DFT results

orthorhombic Ba$_{2}$Li$_{3}$N$_{4}$Nb (Pnnm) was studied in HSE06, where its unit cell volume (Z = 4) equals 706.0 Å³. monoclinic Mg₄Hg₂SeSTe₄ (C2, #5) was studied in PBEsol, where its unit-cell volume equals 737.8 Å³ and its number of formula units Z equals 2. AgCuGa2Se4 (I-4) was studied in PBE, where its volume of the unit cell equals 387.2 Å³ and its number of formula units Z equals 2. tetragonal Al$_{5}$Fe$_{4}$Ni (P4/mmm) was studied in r2SCAN (remark: doubtful: it relaxed to a cell whose proportions differ from the given one's by over 8%), where its unit cell volume equals 123.0 Å³ and its number of atoms in the cell equals 10. Within r²SCAN-L, CdGeP$_{2}$ chalcopyrite is found to have a cell volume V of 363.2 Å³ and a number of formula units Z of 4. Within HSE06, AgMgBeAlTe4 (I-4) is found to have a unit-cell volume (Z = 2) of 465.3 Å³. hcp Tc was studied in r2SCAN, where its volume of the unit cell (2 atoms) equals 28.42 Å³. Within r2SCAN, trigonal AlCo$_{2}$Ge$_{2}$ (P$\bar{3}$m1) is found to have a unit cell volume of 66.15 Å³ and a number of atoms in the cell of 5. Within optB88-vdW, trigonal Ti$_{2}$W$_{7}$ (P$\bar{3}$m1) is found to have a unit cell volume of 143.8 Å³ and a number of atoms in the cell of 9. Within MACE-MPA-0+D3(BJ) (machine-learned potential), HfSiO4 (F-43m) is found to have a cell volume of 558.2 Å³ and a number of atoms in the cell of 24. tetragonal CdGa$_{2}$PdSr (P4/nmm) was studied in PBEsol, where its cell volume equals 211.6 Å³, its number of formula units Z equals 2 and its volume per atom equals 21.16 Å³. Within PBEsol, Ga2Al2SnO8 (C2/m) is found to have a conventional cell volume of 291.5 Å³ and a number of formula units Z of 2. NiAs-type ScTe (P6$_{3}$/mmc) was studied in r²SCAN+D4, where its cell volume equals 101.4 Å³ and its number of atoms in the cell equals 4. Within PBE+D3(BJ), ReSSe (P-3m1) is found to have a cell volume (6 atoms) of 107.5 Å³. trigonal AuNiSn$_{2}$ (P$\bar{3}$m1) was studied in PBE, where its unit cell volume (Z = 1) equals 80.90 Å³ and its volume per atom equals 20.23 Å³. Within r2SCAN, orthorhombic CaLaZn$_{10}$ (Pmmm) is found to have a unit cell volume (Z = 1) of 209.5 Å³ and a volume per atom of 17.46 Å³. Sc4BeB3O2 (P-6m2) was studied in r2SCAN, where its volume of the unit cell (10 atoms) equals 108.3 Å³ and its volume per atom equals 10.83 Å³. Within PBE+D3, LiGaS2 (P-3m1) is found to have a cell volume V of 65.23 Å³, a number of atoms in the cell of 4 and a volume per atom of 16.31 Å³. Within MACE-MPA-0 (machine-learned potential), tetragonal Li$_{2}$OSeZn (P4/mmm) is found to have a conventional cell volume of 65.97 Å³ and a number of atoms in the cell of 5. orthorhombic CuGaSeTe (I2$_{1}$2$_{1}$2$_{1}$) was studied in PET-MAD-S 1.6 (machine-learned potential), where its unit-cell volume (Z = 4) equals 393.1 Å³. Within r²SCAN+U, hexagonal CuO$_{3}$Y (P6$_{3}$cm) is found to have a unit cell volume of 366.9 Å³, a number of formula units Z of 6 and a volume per atom of 12.23 Å³. Within r2SCAN, rhombohedral CN$_{3}$S$_{4}$Y$_{8}$ (R$\bar{3}$m) is found to have a unit cell volume (hexagonal axes) of 864.5 Å³, a number of formula units Z of 3 and a volume per atom of 18.01 Å³. rhombohedral ClF$_{6}$Na$_{3}$Sn$_{2}$ (R$\bar{3}$c) was studied in r²SCANh, where its conventional cell volume (hexagonal axes) equals 1216 Å³ and its number of atoms in the cell equals 72. Within PBEsol, monoclinic ordered Hf$_{0.5}$Ti$_{0.5}$Si$_{0.5}$Ge$_{0.5}$ (P2$_{1}$/m) is found to have a conventional cell volume of 129.4 Å³, a number of atoms in the cell of 8 and a volume per atom of 16.17 Å³.